Calculated properties

crystal & symmetry & theory & remark & result \\
\hline
orthorhombic tridymite (SiO2) & C2221 & BKS (force field) & - & unit cell volume (24 atoms) 355.4 Å³; volume per atom 14.81 Å³ \\
MgCuLa & P-62m & DFT-PBEsol & - & unit cell volume 214.2 Å³; number of formula units Z 3 \\
Al$_{4}$PAsSb$_{2}$ & Cm & DFT (r2SCAN) & - & unit cell volume 404.9 Å³; number of formula units Z 2; volume per atom 25.30 Å³ \\
NaLi2WO3F3 & R3 & DFT-PBEsol & - & unit cell volume (hexagonal axes, 30 atoms) 338.9 Å³ \\
NaLiNb$_{2}$Se$_{6}$ & R3 & DFT-PBE & - & unit cell volume (hexagonal axes, 30 atoms) 722.1 Å³; volume per atom 24.07 Å³ \\
Li$_{2}$PtO$_{2}$ & Immm & hybrid DFT (HSE06) & - & unit cell volume 104.0 Å³; number of atoms in the cell 10; volume per atom 10.40 Å³ \\
As$_{2}$Se$_{3}$ (arsenic triselenide) & Pnma & HSE06+D3 & - & unit cell volume 457.0 Å³; number of formula units Z 4; volume per atom 22.85 Å³ \\
CaMnRhP$_{2}$ & I$\bar{4}$m2 & mBEEF & - & unit cell volume 156.8 Å³; number of atoms in the cell 10 \\
SiC$_{4}$H$_{8}$Br$_{4}$ & P$\bar{4}$2$_{1}$c & DFT (r2SCAN) & - & unit cell volume 537.5 Å³; number of atoms in the cell 34; volume per atom 15.81 Å³ \\
HfZr2N & Cmc21 & DFT-PBEsol & - & unit cell volume 277.4 Å³; number of atoms in the cell 16 \\
HfSnSe4 & I-4 & DFT (LDA) & - & unit cell volume (Z = 2) 340.9 Å³; volume per atom 28.41 Å³ \\
VMo$_{2}$Si$_{6}$ & Immm & OFR2 & - & unit cell volume 235.1 Å³; number of formula units Z 2 \\
bridgmanite (magnesium metasilicate) & - & DFT (LDA) & - & unit cell volume 160.6 Å³; number of atoms in the cell 20 \\
ScZr$_{4}$N$_{5}$ & I4/m & DFT (r2SCAN) & - & unit cell volume (20 atoms) 238.2 Å³ \\
Na5La5V6O26 & Pm & r²SCAN+U & - & unit cell volume (42 atoms) 621.2 Å³ \\
LuFeNS & P4/mmm & DFT-PBEsol & not the ground state & unit cell volume (4 atoms) 55.65 Å³; volume per atom 13.91 Å³ \\
NaBaTiBiO6 & F-43m & CHGNet 0.3.0 (machine-learned potential) & - & unit cell volume (40 atoms) 552.1 Å³; volume per atom 13.80 Å³ \\
Sc$_{6}$CN$_{2}$S$_{3}$ & C2/m & DFT (r2SCAN) & - & unit cell volume (24 atoms) 350.2 Å³ \\
RbLiSe & P4/nmm & DFT-PBEsol & - & unit cell volume 154.7 Å³; number of formula units Z 2 \\
Mn$_{2}$Ni$_{3}$Zn & P$\bar{3}$m1 & DFT (r2SCAN) & - & unit cell volume (12 atoms) 145.1 Å³; volume per atom 12.10 Å³ \\
In$_{2}$AlGaP$_{2}$As$_{2}$ & P2 & r²SCAN0 & - & unit cell volume 189.5 Å³; number of atoms in the cell 8 \\
HfMnCoGe & F-43m & B3PW91 & - & unit cell volume 211.8 Å³; number of atoms in the cell 16 \\
Li9Mg2GeO3 & P-3m1 & DFT (r2SCAN) & - & unit cell volume (Z = 1) 207.1 Å³ \\
Ti$_{2}$Pt$_{2}$PbSi & R3m & DFT (r2SCAN) & - & unit cell volume (hexagonal axes) 338.9 Å³; number of atoms in the cell 18 \\